First-principles data

formula & symmetry & method & result \\
\hline
Y2Cu3ZnGa4 & P-4m2 & r2SCAN & ρλ along the worst axis 14.4 ×10⁻¹⁶ Ω m² \\
CaLa2Rh & R-3m & r2SCAN & ρλ along the worst axis 24.8 ×10⁻¹⁶ Ω m²; transport spin polarization Pt -3 % \\
ScCoZn2 & Cmcm & r2SCAN & ρλ along the worst axis 22.0 ×10⁻¹⁶ Ω m² \\
K2BaInAs2 & Pmc21 & r2SCAN+rVV10 & ρλ along the worst axis 869 ×10⁻¹⁶ Ω m² \\
Mg2Ru5GaB2 & Pmc21 & r2SCAN & ρλ along the worst axis 44.5 ×10⁻¹⁶ Ω m² \\
ScZr2As2 & P4/mbm & r2SCAN & ρλ along the worst axis 65.2 ×10⁻¹⁶ Ω m² \\
Cr2FeC2 & Cmcm & r2SCAN & ρλ along the worst axis 25.0 ×10⁻¹⁶ Ω m² \\
Nb2NiGe & P21/m & r2SCAN & ρλ along the worst axis 20.6 ×10⁻¹⁶ Ω m²; transport spin polarization Pt 14 % \\